Simulation summary

CrYbF6 in R-3, rhombohedral was studied in r2SCAN+U shifted to the HSE06 gap, where its zero-frequency electronic refractive index equals 1.47, its electronic contribution to the dielectric constant equals 2.15, its n at 589 nm equals 1.48, its long-wavelength Δn equals 0.028, its birefringence Δn at 589 nm equals 0.035 and its Abbe number equals 57.

Within r2SCAN+U, MnPd3O6 in Cmmm is found to have an average Bader volume of Mn of 9.8 Å3, an average Bader volume of Pd of 12.8 Å3 and an average Bader volume of O of 10.6 Å3.

Within r2SCAN with HSE06 band edges, V3Ge on ZnTe(001) (remark: this method failed its lab check) is found to have a Schottky barrier Φn of 1.77 eV and a Schottky barrier Φp of 0.19 eV.

ZrN on ZnTe(110) was studied in r2SCAN with HSE06 band edges (remark: this method failed a lab check: a barrier's change between two contacts on one III–V crystal; this method failed a lab check: a barrier's change between two nitrides or other such compounds on Si or Ge), where its Schottky barrier Φn equals 1.08 eV and its Schottky barrier Φp equals 0.874 eV.

Within DFT-r2SCAN, Ti3Co2Pt in P4/mmm (remark: metallic, and in good metals electrons carry most of the heat) is found to have a bulk modulus divided by modulus of rigidity of 2.65, a longitudinal wave velocity of 5.42 km s⁻¹, a transverse speed of sound of 2.72 km s⁻¹, a mean sound speed of 3.05 km s⁻¹, a Debye temperature (ΘD) of 374 K and a minimum lattice thermal conductivity κ_min of 1.0 W m⁻¹ K⁻¹.

Within DFT-r2SCAN, Ga2RuNiSr in I-4m2, tetragonal is found to have an electric field gradient Vzz at Sr of -7.58 ×10²¹ V/m², an EFG asymmetry parameter η at the Sr site of 0.00, a magnitude of CQ(Sr) of 55.9 MHz, a highest nuclear quadrupole resonance frequency of strontium of 9.32 MHz, an electric field gradient Vzz at Ni of 0.94 ×10²¹ V/m² and an EFG asymmetry parameter η at the Ni site of 0.00.

Within DFT-r2SCAN, Au4Sr4As3P in Imm2, orthorhombic (remark: doubtful) is found to have a me* of 0.33 mₑ.

Within r2SCAN+rVV10, TcBaTl2I8 in P-1, triclinic is found to have an average Bader volume of Tl of 32.7 Å3, an average Bader volume of Ba of 30.5 Å3, an average Bader volume of Tc of 16.1 Å3 and an average Bader volume of I of 46.6 Å3.